Computed values

[r²SCAN] Ba3MoO6 (C2/m): elastic constant (C46) = -12.1 GPa
[r2SCAN+rVV10] C31H32BrN3O3 (P1): elastic constant (C24) = -2.4 GPa, elastic constant (C25) = 1.0 GPa, elastic constant (C26) = 1.7 GPa, elastic constant (C34) = 0.8 GPa, elastic constant (C35) = 0.6 GPa, elastic constant (C36) = 1.3 GPa
[r2SCAN+rVV10] AgSn2SeS3 (R-3m): elastic constant (C11) = 92.6 GPa, elastic constant (C12) = 58.7 GPa, elastic constant (C13) = 38.4 GPa, elastic constant (C44) = 9.6 GPa, elastic constant (C14) = 7.8 GPa
[r2SCAN+rVV10] Ba3InN (C2/m): elastic constant (C44) = 2.4 GPa, elastic constant (C55) = 5.0 GPa, elastic constant (C66) = 8.8 GPa, elastic constant (C15) = 1.0 GPa, elastic constant (C25) = 1.1 GPa, elastic constant (C35) = 3.1 GPa
[r²SCAN] LaNi3CuZn (P2/m): elastic constant (C11) = 195 GPa, elastic constant (C12) = 89.2 GPa, elastic constant (C13) = 88.3 GPa, elastic constant (C22) = 230 GPa, elastic constant (C23) = 87.8 GPa, elastic constant (C33) = 177 GPa
[r²SCAN] RuTaO4 (I41md): elastic constant (C11) = 572 GPa, elastic constant (C12) = 36.3 GPa, elastic constant (C13) = 191 GPa, elastic constant (C33) = 317 GPa, elastic constant (C44) = 104 GPa, elastic constant (C66) = 37.9 GPa
[r²SCAN] HfTi2Ga4 (I4/mmm): elastic constant (C11) = 229 GPa, elastic constant (C12) = 108 GPa, elastic constant (C13) = 68.4 GPa, elastic constant (C33) = 199 GPa, elastic constant (C44) = 63.2 GPa, elastic constant (C66) = 129 GPa
[r2SCAN+rVV10] As2Se3 (P-1): elastic constant (C45) = 0.1 GPa, elastic constant (C46) = -0.2 GPa, elastic constant (C56) = -1.0 GPa